compound  symmetry  functional  result
MgHg(SeO₄)₂  C2/m  r2SCAN meta-GGA  unit cell volume 336.0 Å³; number of formula units Z 2
beryllium zinc cadmium telluride BeZnCdTe₃  Cc  r2SCAN meta-GGA  volume of the conventional unit cell 679.8 Å³; number of atoms in the cell 24